DFT results

According to HSE06 hybrid DFT, monoclinic PbU4O12 (C2/m, #12) has a sizes of the largest moments within atomic spheres (U) of 0.88 μB.